Calculated properties

ZrP2Se6 (R3) was studied in r²SCAN+rVV10 and r²SCAN, where its stiffness matrix element C11 equals 52.3 GPa, its stiffness matrix element C12 equals 17.5 GPa, its stiffness matrix element C13 equals 2.3 GPa, its stiffness matrix element C33 equals 25.6 GPa, its stiffness matrix element C44 equals 7.9 GPa and its stiffness matrix element C14 equals -0.4 GPa. Sr2GdSbO6 (P2_1/c) was studied in r²SCAN, where its stiffness matrix element C44 equals 73.8 GPa, its stiffness matrix element C55 equals 65.0 GPa, its stiffness matrix element C66 equals 86.6 GPa, its stiffness matrix element C15 equals -1.1 GPa, its stiffness matrix element C25 equals 6.8 GPa and its stiffness matrix element C35 equals -8.1 GPa.